First-principles data

Mo3GaC2 (space group P63/mmc) by DFT (PBEsol) → cell volume (Z = 2) 145.9 Å³, volume per atom 12.16 Å³
cristobalite-type GeO2 (space group P41212) by DFT (PBEsol) → cell volume (12 atoms) 179.2 Å³
half-Heusler TiPtSn (space group F-43m) by DFT (r2SCAN) → cell volume (12 atoms) 237.0 Å³, volume per atom 19.75 Å³
tetragonal Cu2 Lu2 Sn1 (space group P4/mbm) by DFT (r2SCAN) → cell volume (Z = 2) 196.0 Å³
monoclinic Nb1 Se4 Zr1 (space group P2/m) by r²SCAN+rVV10 → cell volume 142.1 Å³, number of atoms in the cell 6
BaZn2(BO3)2 (space group P212121) by hybrid DFT (HSE06) → cell volume (Z = 4) 565.4 Å³, volume per atom 12.85 Å³
hexagonal Ge2 Pd3 Si1 W3 (space group P-6) by PET-OMat-S (machine-learned potential) → cell volume 136.8 Å³, number of atoms in the cell 9
orthorhombic Cu1 Nb1 Ti1 W1 (space group Pmmm) by TM → cell volume (Z = 1) 61.68 Å³
cubic As1 Au1 Zn1 (space group F-43m) by DFT (PBEsol) → cell volume 229.2 Å³, number of formula units Z 4
Rb2PdHg2Cl8 (space group C2/m) by DFT (r2SCAN) → cell volume (26 atoms) 734.2 Å³, volume per atom 28.24 Å³
MgBeF4 (space group P6222) by DFT (r2SCAN) → cell volume 210.6 Å³, number of formula units Z 3
orthorhombic Hf1 O5 W1 (space group Amm2) by DFT (PBE) → cell volume (Z = 2) 197.9 Å³, volume per atom 14.14 Å³